Computed values

compound; symmetry; theory; remark; formation enthalpy [eV atom⁻¹]
Mg2ScMoO6; C2/m; TM; doubtful: it includes the strain energy of another functional's geometry; -2.60